DFT results

When Ni2Bi3Te (C2/m) is calculated with DFT (r2SCAN), the ω_p is 3.25 eV, the √⟨v_F²⟩ is 5.03 ×10⁵ m/s, the λ × ρ_0 is 25.2 ×10⁻¹⁶ Ω m², the lowest plasma frequency ω_p is 2.24 eV, the plasma frequency along the direction where it is highest is 4.52 eV and the figure of merit ρλ along the optimal transport axis is 14.0 ×10⁻¹⁶ Ω m².

When AuGdSn (P63mc, #186) is calculated with DFT (r2SCAN), the ω_p is 1.48 eV, the √⟨v_F²⟩ is 4.02 ×10⁵ m/s, the λ × ρ_0 is 124 ×10⁻¹⁶ Ω m², the lowest plasma frequency ω_p is 1.09 eV, the plasma frequency along the direction where it is highest is 1.63 eV and the figure of merit ρλ along the optimal transport axis is 118 ×10⁻¹⁶ Ω m².

When AlHfIr (Cmcm, #63) is calculated with DFT (r2SCAN), the ω_p is 4.18 eV, the √⟨v_F²⟩ is 5.19 ×10⁵ m/s, the λ × ρ_0 is 16.0 ×10⁻¹⁶ Ω m², the lowest plasma frequency ω_p is 3.81 eV, the plasma frequency along the direction where it is highest is 4.58 eV and the figure of merit ρλ along the optimal transport axis is 14.4 ×10⁻¹⁶ Ω m².

We ran DFT (r2SCAN) on Ba3Sn3Zn2 (Cmcm, #63) and found that its ω_p is 0.81 eV, its √⟨v_F²⟩ is 5.16 ×10⁵ m/s, its λ × ρ_0 is 424 ×10⁻¹⁶ Ω m², its lowest plasma frequency ω_p is 0.48 eV, its plasma frequency along the direction where it is highest is 1.18 eV and its figure of merit ρλ along the optimal transport axis is 225 ×10⁻¹⁶ Ω m².

When HoNiO3 perovskite (Pnma, #62) is calculated with r2SCAN+U, the ω_p is 2.03 eV, the √⟨v_F²⟩ is 3.63 ×10⁵ m/s, the λ × ρ_0 is 46.3 ×10⁻¹⁶ Ω m², the lowest plasma frequency ω_p is 1.89 eV, the plasma frequency along the direction where it is highest is 2.11 eV and the figure of merit ρλ along the optimal transport axis is 40.1 ×10⁻¹⁶ Ω m².

When Zn3Zr (P63/mmc, #194) is calculated with DFT (r2SCAN), the ω_p is 4.18 eV, the √⟨v_F²⟩ is 5.01 ×10⁵ m/s, the λ × ρ_0 is 15.6 ×10⁻¹⁶ Ω m², the lowest plasma frequency ω_p is 4.03 eV, the plasma frequency along the direction where it is highest is 4.25 eV and the figure of merit ρλ along the optimal transport axis is 15.2 ×10⁻¹⁶ Ω m².

We ran DFT (r2SCAN) on MoCo2Pt (I-4m2) and found that its ω_p is 3.95 eV, its √⟨v_F²⟩ is 3.96 ×10⁵ m/s, its λ × ρ_0 is 13.7 ×10⁻¹⁶ Ω m², its lowest plasma frequency ω_p is 3.36 eV, its plasma frequency along the direction where it is highest is 4.21 eV and its figure of merit ρλ along the optimal transport axis is 11.8 ×10⁻¹⁶ Ω m².

We ran DFT (r2SCAN) on Ir2MgZr (Fm-3m, #225) and found that its ω_p is 2.15 eV, its √⟨v_F²⟩ is 6.17 ×10⁵ m/s and its λ × ρ_0 is 68.7 ×10⁻¹⁶ Ω m².